We ran r2SCAN+U+rVV10 on tetragonal K2NiCl5 in I4mm and found that its in-plane electron effective mass m*_ab is 1.9 m_0 and its conduction-band effective mass along c is 39 m_0. We ran r2SCAN on BaSiN2 in Cmce (at 300 K) and found that its 50% quantile of the κ_L-weighted phonon frequency distribution is 63 cm^-1 and its 90% quantile of the κ_L-weighted phonon frequency distribution is 403 cm^-1. When hexagonal HfZrAu2Ga2 in P-6m2 is calculated with r2SCAN, the ε_2 at 0.5 eV excluding the intraband (Drude) term is 0.07, the ε_2 at 0.75 eV excluding the intraband (Drude) term is 5.5, the ε_2 at 1 eV excluding the intraband (Drude) term is 25, the ε_2 at 1.25 eV excluding the intraband (Drude) term is 27, the ε_2 at 1.5 eV excluding the intraband (Drude) term is 19 and the ε_2 at 2 eV excluding the intraband (Drude) term is 28. When K2CaZnAs2 in Ibam is calculated with r2SCAN+rVV10, the E_above_hull is 37 meV atom⁻¹, the crystal binding energy relative to isolated atoms is 2.76 eV per atom and the ρ is 3.30 g/cm³. We ran r2SCAN on monoclinic Ca2PbSnCl8 in P2/m and found that its r2SCAN band gap before spin-orbit correction is 3.47 eV. When R-3m RbHoO2(10-11) on F-43m GaAs(110) is calculated with r2SCAN+rVV10 with HSE06 band edges (remark: 4f levels left out), the valence band offset E_v(RbHoO2) − E_v(GaAs) is -1.93 eV and the conduction band offset E_c(RbHoO2) − E_c(GaAs) is 1.83 eV. When Ta4Mo3Mn in P4/mmm is calculated with r2SCAN, the Drude plasma frequency is 6.27 eV, the root-mean-square Fermi velocity is 6.56 ×10⁵ m/s, the resistivity–mean free path product (ρλ) is 9.06 ×10⁻¹⁶ Ω m², the minimum plasma frequency is 5.01 eV, the maximum plasma frequency is 6.81 eV and the ρλ product along the best axis is 7.78 ×10⁻¹⁶ Ω m². We ran HSE06 on orthorhombic Sr2Mn2AsP2H in Cmcm and found that its calculated E_g is 0.98 eV. When hexagonal Ba3Ga2Al3 in P6_3/mmc is calculated with r2SCAN, the number of 3p electrons per aluminum atom in filled states is 2.4 and the mean energy of the filled aluminum 3p states measured from the Fermi level is -2.49 eV. When interstitial H in Hg3Se2Cl2 in I213 (in the growth that favours it most) is calculated with r2SCAN+rVV10 with HSE06 band edges, the charge-state +1 formation energy (E_F at the VB maximum) is -0.54 eV, the charge-state 0 formation energy (E_F at the VB maximum) is 2.18 eV and the charge-state -1 formation energy (E_F at the VB maximum) is 4.19 eV. When orthorhombic Fe4GaAl3 in Pmmm is calculated with r2SCAN, the DOS at the Fermi level is 0.22 per eV per atom. We ran r2SCAN on tetragonal AlB2P2As in I-4m2 (+3% biaxial strain in the (100) plane) and found that its E(ε) − E(0) is 25.19 meV atom⁻¹ and its half-trace of the in-plane stress tensor (compression negative) is 8.555 GPa.